DFT results

| Compound | Symmetry | System | Method | Remark | Result |
|---|---|---|---|---|---|
| ordered Sn0.4Ge0.6S0.2Se0.8 | #160 | - | DFT-r2SCAN | doubtful: it relaxed to a cell whose proportions differ from the given one's by over 8% | harmonic mean of the directional hole effective masses 0.395 m₀ |
| OsSbO5 | P21/c | - | r2SCAN+rVV10 | - | density ρ 8.39 g/cc; energy of cohesion 4.95 eV/atom; electronic density of states at the Fermi level N(EF) 0.035 per eV per atom |
| VP | #109 | - | DFT-HSE06 | - | calculated bandgap 0.00 eV |
| La2Sn5 on α-Ga2O3(0001) | - | - | r2SCAN with HSE06 band edges | this method failed its lab check | Ec − EF at the interface 0.88 eV; EF − Ev at the interface 3.75 eV |
| MnTi2S4 | C2/m | - | PBEsol+DMFT | - | largest screened d-shell local moment in the paramagnetic phase 4.141 μ_B; max. d-shell μ_inst 4.223 μ_B |
| Pt–Si (111) interface | - | - | DFT-r2SCAN | - | specific interface energy γi -3.44 J/m2 |
| Ti5Cu3 | #123 | - | PBEsol+SOC | - | mean density of states in a window of roughly ±0.2 eV centred on EF 0.813 states/eV per atom |
| HgSnN2 | #122 | lattice parameters set to CdSnN2 values | optB88-vdW | - | lowest zone-centre optic mode frequency (negative when imaginary) 56.75 1/cm |
| Sr2MnPt3Ga4 | #115 | - | DFT-r2SCAN | - | ⟨V_Bader⟩(Sr) 17.9 Å^3; ⟨V_Bader⟩(Mn) 15.7 Å^3; ⟨V_Bader⟩(Pt) 27.1 Å^3; ⟨V_Bader⟩(Ga) 16.5 Å^3 |
| ordered In0.75Al0.25N | #8 | - | r2SCAN shifted to the HSE06 gap | - | calculated energy difference ΔE (absorption onset minus band gap) 0.08 eV; energy at which direct absorption first reaches 10 per micrometre 2.67 eV; α_direct at λ = 589 nm 7.1 per μm; η_max of an ideal 0.5 μm thick solar cell (direct transitions only) 30.4 % |
| GeIrTe | P21/c | electrons | HSE06+SOC | - | thermopower at 600 K for a doping level of 1e+18 cm⁻³ -688 μV/K; thermopower at 600 K for a doping level of 1e+19 cm⁻³ -492 μV/K; thermopower at 600 K for a doping level of 1e+20 cm⁻³ -309 μV/K; thermopower at 600 K for a doping level of 1e+21 cm⁻³ -149 μV/K |
| Zn12Ge5SiO24 | #1 | - | r2SCANh | - | heat of formation -1.86 eV/atom |
| Ba2EuPaO6 | #14 | - | DFT-r2SCAN | - | magnetic moment 0.60 Bohr magnetons per atom |
| ZrTe4 | P4/mcc | - | DFT-r2SCAN | - | energy cost of the most favourable interchange of two atoms of different species 3.76 eV |
| NaTcBr5 | #15 | - | r2SCAN+rVV10 | - | principal component of the electric field gradient at the sodium site -0.83 ×10²¹ V/m²; sodium electric field gradient (EFG) asymmetry parameter 0.65; absolute value of the nuclear quadrupole coupling constant of sodium 2.09 MHz; Na NQR frequency ν_NQR (highest line) 1.12 MHz; principal component of the electric field gradient at the technetium site 9.22 ×10²¹ V/m²; technetium electric field gradient (EFG) asymmetry parameter 0.45 |
| YZr3N4 | #65 | - | DFT-r2SCAN | - | room-temperature resistivity 17.8 μΩ-cm |
| Y2Ti2Ge2N | #139 | - | DFT-r2SCAN | - | absolute value of the nuclear quadrupole coupling constant of nitrogen 1.35 MHz; N NQR frequency ν_NQR (highest line) 1.02 MHz |
| chalcopyrite In0.5Ga0.5P | #122 | Ga-site vacancy (V_Ga) | r2SCAN with HSE06 band edges | - | zero-phonon transition energy for hole capture by the q = -3 defect 1.26 eV; reorganisation energy λ for hole capture by a centre of charge -3 0.13 eV; mean phonon energy ħω for hole capture at q = -3 22 meV; vertical emission energy for radiative hole capture by the -3 state 1.13 eV |
| AgZnPS4 | #82 | p-type conduction | r2SCAN+SOC | - | thermopower at 600 K for a doping level of 1e+18 cm⁻³ 730 μV/K; thermopower at 600 K for a doping level of 1e+19 cm⁻³ 532 μV/K; thermopower at 600 K for a doping level of 1e+20 cm⁻³ 338 μV/K; thermopower at 600 K for a doping level of 1e+21 cm⁻³ 168 μV/K |
| monoclinic Ni3Sn4 (20-1)/chalcopyrite CaGeN2 (110) interface | - | - | r2SCAN+rVV10 | - | minimum interfacial distance 1.91 angstrom; interface dipole potential step ΔV 1.14 eV |
| ordered CaInAs0.25P0.75 | #6 | - | PET-OMAD-S (machine-learned potential) | - | average volume per atom 25.0 Å3/atom |
| Li2HP3O9 | #1 | - | DFT-r2SCAN | - | heat of formation -2.26 eV/atom |
| La2IrPt3Al4 | #115 | - | DFT-r2SCAN | - | principal component of the electric field gradient at the lanthanum site 5.04 ×10²¹ V/m²; lanthanum electric field gradient (EFG) asymmetry parameter 0.01; absolute value of the nuclear quadrupole coupling constant of lanthanum 25.1 MHz; La NQR frequency ν_NQR (highest line) 5.37 MHz |
| CuAs2 | #14 | - | DFT-r2SCAN | - | density-of-states mass of conduction electrons 0.60 m₀; CB effective density of states at room temperature 1.2e+19 cm^-3; energy offset of the second conduction band from the first 0.00 eV; effective hole mass 0.40 m₀; DOS effective mass m*_DOS (holes) 1.7 m₀; hole effective density of states (Nv) at room temperature 5.5e+19 cm^-3 |